First-principles data

r²SCAN+U predicts that Sr2FeTeO6 (space group #2) has a Te–O nearest-neighbor distance of 1.92 Å, a Fe–O nearest-neighbor distance of 2.03 Å and a Sr–O nearest-neighbor distance of 2.52 Å.
DFT-r2SCAN predicts that CaTb5Al3 (space group #193) has a Tb–Al nearest-neighbor distance of 3.01 Å, a first-neighbor distance r(Ca–Ca) of 3.34 Å and a first-neighbor distance r(Tb–Tb) of 3.34 Å.
DFT-r2SCAN gives CaAgTi(PO4)3 (space group #161) a P–O nearest-neighbor distance of 1.51 Å, a Ti–O nearest-neighbor distance of 1.91 Å, an Ag–O nearest-neighbor distance of 2.06 Å and a Ca–O nearest-neighbor distance of 2.36 Å.
r²SCAN+rVV10 predicts that C13H6F4I2N2S (space group P-1) has a H–N nearest-neighbor distance of 1.03 Å, a C–H nearest-neighbor distance of 1.08 Å, a C–F nearest-neighbor distance of 1.33 Å, a C–N nearest-neighbor distance of 1.35 Å, a first-neighbor distance r(C–C) of 1.38 Å and a C–S nearest-neighbor distance of 1.69 Å.
r²SCAN+rVV10 predicts that Ca3Pt (space group #63) has a Ca–Pt nearest-neighbor distance of 2.93 Å.
r²SCAN+rVV10 predicts that SbTe3 (space group #123) has a Sb–Te nearest-neighbor distance of 3.15 Å and a first-neighbor distance r(Te–Te) of 3.15 Å.
r²SCAN+rVV10 gives C6H6CaCl2N2O (space group Pc) a H–Cl nearest-neighbor distance of 2.29 Å.
DFT-r2SCAN gives Cs2KPbF8 (space group #10) a first-neighbor distance r(F–F) of 1.96 Å, a Pb–F nearest-neighbor distance of 2.07 Å, a K–F nearest-neighbor distance of 2.65 Å and a Cs–F nearest-neighbor distance of 2.89 Å.
r²SCAN+U+rVV10 predicts that NiTeI2 (space group #11) has a Ni–Te nearest-neighbor distance of 2.69 Å, a Ni–I nearest-neighbor distance of 2.70 Å and a Te–I nearest-neighbor distance of 2.72 Å.
DFT-r2SCAN predicts that CaCeCu2Si2 (space group #164) has a Cu–Si nearest-neighbor distance of 2.40 Å, a Ce–Si nearest-neighbor distance of 3.02 Å and a Ca–Cu nearest-neighbor distance of 3.11 Å.
r²SCAN+rVV10 gives Cs2LiMnS4 (space group #70) a Mn–S nearest-neighbor distance of 2.11 Å, a Li–S nearest-neighbor distance of 2.37 Å and a Cs–S nearest-neighbor distance of 3.47 Å.
DFT-r2SCAN gives Sr2La2MgRu3O12 (space group P21/c) a Ru–O nearest-neighbor distance of 1.96 Å, a Mg–O nearest-neighbor distance of 2.01 Å, a La–O nearest-neighbor distance of 2.31 Å and a Sr–O nearest-neighbor distance of 2.47 Å.
DFT-r2SCAN gives Ti4Mn3Au (space group P4/mmm) a Ti–Mn nearest-neighbor distance of 2.54 Å and a Ti–Au nearest-neighbor distance of 2.84 Å.
DFT-r2SCAN gives Ba6AuAs (space group #163) a Ba–As nearest-neighbor distance of 3.26 Å and a Ba–Au nearest-neighbor distance of 3.31 Å.
DFT-r2SCAN predicts that ScTiAl (space group #194) has a Ti–Al nearest-neighbor distance of 2.73 Å and a first-neighbor distance r(Sc–Sc) of 2.93 Å.
r²SCAN+U predicts that Li2CrTiO4 (space group #62) has a Cr–O nearest-neighbor distance of 1.98 Å, a Ti–O nearest-neighbor distance of 2.01 Å and a Li–O nearest-neighbor distance of 2.09 Å.